| Compound | Symmetry | System | Functional | Remark | Result |
|---|---|---|---|---|---|
| ZnSiN2 | No. 122 | +2% biaxial strain in the (110) plane, other dimensions held | HSE06 | - | lowest optical phonon frequency at Γ (imaginary shown as negative) 178.3 1/cm |
| ordered Cd0.5Zn0.5S | No. 8 | - | r²SCAN shifted to the HSE06 gap | - | RI (long-wavelength limit) 2.30; high-frequency dielectric constant 5.27; index of refraction n for 589 nm light 2.43; static electronic birefringence 0.022; birefringence (λ = 589 nm) 0.022; energy at which direct absorption first reaches 1 per micrometre 2.61 eV |
| C28H22N2O18Sm2 | P-1 | - | r²SCAN+rVV10 | - | elastic constant C45 -15.7 GPa; elastic constant C46 3.6 GPa; elastic constant C56 -8.7 GPa |
| ScNb6Cl18 | R-3 | - | r²SCAN+rVV10 | - | modulus of the niobium nuclear quadrupole coupling e²Qq/h 50.3 MHz; highest Nb NQR frequency 8.38 MHz |
| CdTcO4I | C2/m | - | r²SCAN shifted to the HSE06 gap | - | RI (long-wavelength limit) 2.05; high-frequency dielectric constant 4.20; index of refraction n for 589 nm light 2.21; static electronic birefringence 0.101; birefringence (λ = 589 nm) 0.091; energy at which direct absorption first reaches 1 per micrometre 2.40 eV |
| BaCa4Ag2 intermetallic | No. 11 | - | r2SCAN | - | E_form -0.2 eV atom⁻¹ |
| magnesium tin silicide (Mg6Sn2Si) | No. 71 | valence-band holes | r²SCAN + spin-orbit coupling | The undoped crystal's own electrons and holes change the coefficient by 10 μV/K or more up to 10¹⁸ per cm³ at 300 K, up to 10¹⁹ at 600 K and up to 10²⁰ at 900 K, and the second set's often at heavier doping and lower temperature too. Those values, of which some even have their sign reversed, hang on the gap, and on giving electrons and holes the same relaxation time. r2SCAN usually makes a gap too narrow. HSE06 gives these bands a gap of 0.26 eV | maximum power factor divided by relaxation time at 300 K with a Seebeck coefficient magnitude of at least 100 μV/K 9.0 ×10¹⁰ W/(m K² s) |
| yttrium scandium arsenide (Y4ScAs5) | No. 87 | - | r2SCAN | - | elastic constant C11 179 GPa; elastic constant C12 41.9 GPa; elastic constant C13 28.7 GPa; elastic constant C33 190 GPa; elastic constant C44 44.7 GPa; elastic constant C66 57.7 GPa |
| Sc2CrSbO8 | Cmmm | - | r²SCAN+U | - | me*[100] 1.7 m_e; me* along b 4.9 m_e; electron effective mass along c 8.6 m_e |
| NbCuIn | I4mm | - | r2SCAN | - | avg. Bader vol. (Nb) 16.6 Å³; avg. Bader vol. (Cu) 14.6 Å³; avg. Bader vol. (In) 19.1 Å³ |
| R-3m CdCN2(01-12) on Pnma NaMgF3(010) | - | - | r²SCAN+rVV10 with HSE06 band edges | - | band offset VBM(film) − VBM(substrate) 4.09 eV; band offset CBM(film) − CBM(substrate) -1.92 eV |
| Ca6Pt5 | Immm | - | r2SCAN | - | unscreened Drude ħω_p 3.33 eV; minimum unscreened ħω_p over polarizations 3.24 eV; energy of the lowest-lying plasmon 10.46 eV; Q_LSP (−ε′/ε″) at 633 nm 0.72; solar energy absorption of an opaque layer 37 %; daylight transmission at 10 nm thickness 34 % |
| zinc titanium nitride (ZnTiN2) | No. 156 | - | r2SCAN | - | average energy of the polar longitudinal-optic modes 60 meV |
| Ni2HfGe2 | P4/nmm | (100) surface, 7.5 Å film | HSE06 | - | average DOS within approximately ±0.2 eV of the Fermi level 0.389 states/eV per atom |
| Ca4Ta2O9 | P21/c | (10-2) surface, ending in CaO over 2 O, from the bulk band edges | r2SCAN | - | surface ionisation energy 5.7 eV |
| PaCo6Si4 | P-6m2 | - | r2SCAN | - | atomic volume 12 Å³/atom |